Q: What does r2SCAN+U give for Rb4LiNp3O12 [I4/mmm]?
A: The energy above the convex hull is 13 meV/atom and the calculated density is 6.50 g cm⁻³.

Task: estimate the r²SCAN result for Co2NiInC [P4/mmm].
Answer: carbon electric field gradient (V_zz) 0.33 ×10²¹ V/m² and η_Q(C) 0.00

Task: estimate the r²SCAN result for Sc4Zr2C3S3 [C2/c].
Answer: zirconium electric field gradient (V_zz) 1.27 ×10²¹ V/m², η_Q(Zr) 0.21, magnitude of C_Q(Zr) 5.40 MHz and highest-frequency Zr NQR line 1.61 MHz

Task: estimate the r²SCAN result for the SiGe(110)–ScCo interface.
Answer: specific interface energy γ_i -0.63 J m⁻²

Q: What does r²SCAN give for ordered Sr3.5Ca0.5RhO6 [R32]?
A: The K/μ is 1.85, the compressional wave velocity is 5.83 km s⁻¹, the shear sound velocity is 3.27 km s⁻¹, the average sound velocity is 3.63 km s⁻¹, the T_D is 444 K and the minimum phonon thermal conductivity is 1.2 W/(m·K).

Task: estimate the r2SCAN+rVV10 result for the (10-10) facet of Sn4Te5 [P-3m1] (SnTe2 termination above SnTe2).
Answer: WF 4.75 eV

Q: What does r2SCAN+rVV10 give for CuOsBr6 [C2/m]?
A: The cell volume per atom is 26.9 Å³ per atom.

Task: estimate the HSE06 result for Li2FeF6 [P42/mnm].
Answer: theoretical energy gap 2.42 eV